Task: estimate the PBE result for CrMg$_{2}$B$_{6}$ [P6/mmm].
Answer: volume of the conventional unit cell 80.45 Å³ and number of formula units Z 1

Q: What does r²SCAN+rVV10 give for CrTaMo4Te6 [Pm]?
A: The volume of the conventional unit cell is 325.2 Å³ and the number of formula units Z is 1.

Q: What does r2SCAN give for Pb$_{6}$Ir$_{7}$Y$_{4}$ [Im$\bar{3}$m]?
A: The volume of the conventional unit cell (Z = 2) is 698.6 Å³.

Task: estimate the r2SCAN result for AlEuF$_{6}$ [Fm$\bar{3}$m].
Answer: cell volume (32 atoms) 525.1 Å³ and volume per atom 16.41 Å³

Task: estimate the r²SCAN+SOC result for BaZrCu [P4/nmm].
Answer: volume of the conventional unit cell 165.9 Å³, number of formula units Z 2 and volume per atom 27.65 Å³

Task: estimate the EAM (force field) result for Al$_{5}$CuNi$_{2}$ [R3m] (remark: doubtful: it relaxed to a cell whose proportions differ from the given one's by over 8%).
Answer: unit cell volume (hexagonal axes, 24 atoms) 354.2 Å³ and volume per atom 14.76 Å³

Q: What does PBE give for Ni$_{2}$CaSi$_{2}$ [I4/mmm]?
A: The unit cell volume (10 atoms) is 154.4 Å³.

Q: What does MACE-MPA-0 (machine-learned potential) give for Ba2UP2O10 [C2/m]?
A: The conventional cell volume (30 atoms) is 492.2 Å³.